{"formula": "(100) ordered Mg₀.₇₅Cd₀.₂₅Te surface", "sg": "P4̄m2", "case": "Mg₂Te₂ termination above MgCdTe₂, from the bulk band edges", "xc": "r2SCAN+rVV10", "E_vac − E_CBM [eV]": 3.5}
{"formula": "ZrTiN", "sg": "Pmmn", "xc": "r2SCAN", "orbital-resolved DOS at E_F for Zr 4d (eV⁻¹ per Zr atom)": 0.96, "orbital-resolved DOS at E_F for Ti 3d (eV⁻¹ per Ti atom)": 0.68, "orbital-resolved DOS at E_F for N 2p (eV⁻¹ per N atom)": 0.076}
{"formula": "Ag₂CuHF₆", "sg": "Pmn2₁", "xc": "r2SCAN+U", "site-resolved magnetic moment (Ag) [Bohr magnetons]": -0.31, "site-resolved magnetic moment (Cu) [Bohr magnetons]": 0.75}
{"formula": "Hf₂RuAu₃", "sg": "P4mm", "xc": "r2SCAN", "unscreened plasma frequency [eV]": 2.88, "rms Fermi velocity ⟨v_F²⟩^(1/2) [×10⁵ m/s]": 5.27, "bulk resistivity × electron mean free path [×10⁻¹⁶ Ω m²]": 31.6, "ħω_p,min [eV]": 2.83, "highest plasma frequency ω_p in any direction [eV]": 2.99, "figure of merit ρλ along the optimal transport axis [×10⁻¹⁶ Ω m²]": 28.0}
{"formula": "ordered MgSe₀.₂₅Te₀.₇₅", "sg": "R3m", "xc": "PET-OMAD-S (machine-learned potential)", "average lattice thermal conductivity at 300 K [W/m·K]": 6.170, "κ_L perpendicular to c at 300 K [W/m·K]": 6.690, "κ_L along the c axis at 300 K [W/m·K]": 5.130, "mean phonon thermal conductivity κ_ph at 300 K, excluding phonon-isotope scattering [W/m·K]": 6.351}
{"formula": "PdSnS₄", "sg": "C2/m", "xc": "r2SCAN+rVV10", "mean Bader charge on palladium atoms [e]": 0.60, "mean Bader charge on tin atoms [e]": 1.67, "mean Bader charge on sulfur atoms [e]": -0.57}
{"formula": "Mg₄As₂O₉", "sg": "P3̄c1", "xc": "r2SCAN", "E_f [eV per atom]": -2.3}
{"formula": "CaYAl₆", "sg": "P4/mmm", "xc": "isotropic Eliashberg theory in r2SCAN", "superconducting critical temperature T_c (isotropic Migdal–Eliashberg, r2SCAN) [K]": 0.1}
{"formula": "Ni₂Rh₂Ir", "sg": "R3̄m", "xc": "r2SCAN", "DOS at E_F with SOC [per eV per atom]": 1.20, "E_coh (SOC) [eV per atom]": 5.16}
{"formula": "AgBiZnF6", "sg": "P-31c", "xc": "r2SCAN shifted to the HSE06 gap", "refractive index in the long-wavelength limit": 1.65, "electronic contribution to the dielectric constant": 2.73, "n at 589 nm": 1.68, "birefringence in the long-wavelength limit": 0.056, "Δn at 589 nm": 0.058, "Abbe's number": 40}
{"formula": "LaMnPt2", "sg": "R-3m", "xc": "r2SCAN", "Mn NQCC (absolute value) [MHz]": 54.4, "highest Mn NQR frequency [MHz]": 16.3}
{"formula": "copper gallium telluride (CuGaTe₂)", "sg": "P3m1", "xc": "HSE06", "theoretical energy gap [eV]": 0.0, "measured": "CuGaTe2 (chalcopyrite, I-42d): band gap = 1.23 eV"}
{"formula": "BaIrGe₂", "sg": "Cmcm", "xc": "r2SCAN", "V_zz(Ba) [×10²¹ V/m²]": -12.7, "η of the EFG at Ba": 0.66, "Ba NQCC (absolute value) [MHz]": 72.5, "highest Ba NQR frequency [MHz]": 38.7, "V_zz(Ge) [×10²¹ V/m²]": 5.85, "η of the EFG at Ge": 0.66}
{"formula": "MnCrSe₄", "sg": "P2/m", "xc": "r2SCAN+rVV10", "remark": "metallic, and in good metals electrons carry most of the heat", "K/μ": 2.14, "P-wave velocity V_P [km/s]": 3.57, "transverse acoustic velocity [km/s]": 1.91, "Debye-averaged speed of sound [km/s]": 2.13, "characteristic Debye temperature Θ [K]": 232, "κ_min [W/m·K]": 0.55}
{"formula": "(102) SrMnAsF surface", "sg": "P4/nmm", "case": "MnF termination above As", "xc": "r2SCAN", "site-projected magnetic moment of the outermost Mn atoms [Bohr magnetons]": 4.08}
{"formula": "a-Al–La–Hf–O–N (21 at.% Al, 14.9 at.% La, 7.9 at.% Hf, 29.2 at.% O and 27 at.% N)", "xc": "r2SCAN with HSE06's shift", "remark": "a learned potential made the glass", "theoretical Tauc band gap [eV]": 3.636, "refractive index n at λ = 633 nm": 2.180}
{"formula": "ordered Ga₀.₅Al₀.₅P₀.₈₇₅As₀.₁₂₅", "sg": "R3m", "case": "neutral Al-on-Ga antisite defect (Al_{Ga}) (site 3 of 4), 48-atom cell, from the pure elements", "xc": "r2SCAN+rVV10", "remark": "doubtful: it includes the strain energy of another functional's geometry", "E_f [eV]": -0.4}
{"formula": "Y₆SeO₁₂", "sg": "R3̄", "case": "holes", "xc": "HSE06 + SOC", "Seebeck coefficient at 600 K and a carrier concentration of 1e+18 cm⁻³ [uV/K]": 822, "Seebeck coefficient at 600 K and a carrier concentration of 1e+19 cm⁻³ [uV/K]": 623, "Seebeck coefficient at 600 K and a carrier concentration of 1e+20 cm⁻³ [uV/K]": 425, "Seebeck coefficient at 600 K and a carrier concentration of 1e+21 cm⁻³ [uV/K]": 228}
{"formula": "AgTaTeO₆", "sg": "P3̄1c", "case": "holes", "xc": "r2SCAN + SOC", "remark": "The undoped crystal's own electrons and holes change the coefficient by 10 μV/K or more up to 10¹⁹ per cm³ at 900 K, and the second set's often at heavier doping and lower temperature too. Those values, of which some even have their sign reversed, hang on the gap, and on giving electrons and holes the same relaxation time. r2SCAN usually makes a gap too narrow. HSE06 gives these bands a gap of 2.26 eV", "Seebeck coefficient at 600 K and a carrier concentration of 1e+18 cm⁻³ [uV/K]": 781, "Seebeck coefficient at 600 K and a carrier concentration of 1e+19 cm⁻³ [uV/K]": 584, "Seebeck coefficient at 600 K and a carrier concentration of 1e+20 cm⁻³ [uV/K]": 386, "Seebeck coefficient at 600 K and a carrier concentration of 1e+21 cm⁻³ [uV/K]": 194}
{"formula": "La₃Cu₂Ga₉", "sg": "Immm", "xc": "r2SCAN", "bare Drude plasma energy [eV]": 3.69, "lowest bare plasma energy over all polarisations [eV]": 3.38, "lowest-energy plasmon [eV]": 13.64, "plasmonic quality factor −ε_1/ε_2 at 633 nm": 0.07, "solar-weighted absorptance of an optically thick sample [%]": 38, "visible transmittance T_vis at a film thickness of 10 nm [%]": 17}
{"formula": "YNi₄Au₃O₁₂", "sg": "Im3̄", "xc": "r2SCAN+U", "ε_2^inter(0.5 eV)": 14, "ε_2^inter(0.75 eV)": 16, "ε_2^inter(1 eV)": 9.1, "ε_2^inter(1.25 eV)": 6.9, "ε_2^inter(1.5 eV)": 4.9, "ε_2^inter(2 eV)": 2.5}
{"formula": "MgZr2Rh", "sg": "P4mm", "case": "at 6 GPa", "xc": "PBEsol", "near-Fermi-level density of states (DOS, window half-width ≈ 0.2 eV) [states/eV per atom]": 0.466, "mean Fermi speed [10⁵ m/s]": 4.195}
{"formula": "a-GeTeSe (atomic ratio Ge:Te:Se = 26:22:52)", "xc": "r2SCAN+rVV10", "remark": "a learned potential made the glass; its conductivities tend to be high", "glass-limit thermal conductivity at 300 K from Cahill's formula [W/m·K]": 0.23, "Cahill-Pohl lower limit to the thermal conductivity at high T [W/m·K]": 0.23, "P-wave velocity V_P [km/s]": 2.06, "transverse sound velocity [km/s]": 1.11}
{"formula": "ScTiZnAl", "sg": "I-4m2", "xc": "r2SCAN", "Sc 3d PDOS per atom integrated over occupied states": 2.1, "occupied Sc 3d band centre relative to E_F [eV]": -1.78, "Ti 3d PDOS per atom integrated over occupied states": 3.0, "occupied Ti 3d band centre relative to E_F [eV]": -1.37, "Zn 3d PDOS per atom integrated over occupied states": 9.9, "occupied Zn 3d band centre relative to E_F [eV]": -7.28}
{"formula": "HfZr₂Ag", "sg": "P4/mmm", "xc": "PET-MAD-S 1.6 (machine-learned potential)", "wavenumber of the lowest-lying optical phonon at the Brillouin zone centre (negative if imaginary) [cm-1]": 86.72}
{"formula": "Ag₃VF₈", "sg": "C222", "xc": "r2SCAN", "mean Bader charge on silver atoms [e]": 0.88, "mean Bader charge on vanadium atoms [e]": 2.52, "mean Bader charge on fluorine atoms [e]": -0.65}
{"formula": "BaAg₂SiTe₃S", "sg": "Cm", "case": "electron carriers", "xc": "r2SCAN + SOC", "remark": "The undoped crystal's own electrons and holes change the coefficient by 10 μV/K or more up to 10¹⁸ per cm³ at 900 K, and the second set's often at heavier doping and lower temperature too. Those values hang on the gap, and on giving electrons and holes the same relaxation time. r2SCAN usually makes a gap too narrow. HSE06 gives these bands a gap of 1.28 eV", "maximum power factor per unit relaxation time (PF/τ) for Seebeck magnitudes ≥ 100 μV/K at 300 K [×10¹⁰ W/(m K² s)]": 3.9, "maximum power factor per unit relaxation time (PF/τ) for Seebeck magnitudes ≥ 100 μV/K at 600 K [×10¹⁰ W/(m K² s)]": 16}
{"formula": "InAl₂Sb₃", "sg": "Imm2", "xc": "r2SCAN+rVV10", "magnetic moment per atom [Bohr magnetons per atom]": 0.0}
{"formula": "Ta₂Co₂Zn", "sg": "P4/mbm", "xc": "r2SCAN", "average volume per atom [Å^3/atom]": 14}
{"formula": "Bi15AlZr16O56", "sg": "R-3m", "xc": "r2SCAN", "remark": "with spin-orbit coupling", "energy relative to the most stable decomposition products [meV atom⁻¹]": 101}
{"formula": "CsPbMnCl₆", "sg": "P1", "xc": "r2SCAN+U+rVV10", "mean Bader basin volume V_Bader of Cs [Å^3]": 34.3, "mean Bader basin volume V_Bader of Pb [Å^3]": 28.5, "mean Bader basin volume V_Bader of Mn [Å^3]": 9.5, "mean Bader basin volume V_Bader of Cl [Å^3]": 29.7}
{"formula": "Bi₆AuO₁₂", "sg": "R3̄", "xc": "r2SCAN", "V_zz(Bi) [×10²¹ V/m²]": -14.2, "η of the EFG at Bi": 0.85, "Bi NQCC (absolute value) [MHz]": 145, "highest Bi NQR frequency [MHz]": 22.7}